Computed values

[PBEsol+DMFT] SrNi2P2 (space group I4/mmm), -1.2% biaxial strain in the (110) plane: Sommerfeld coefficient γ = 7.900 mJ/(mol K²)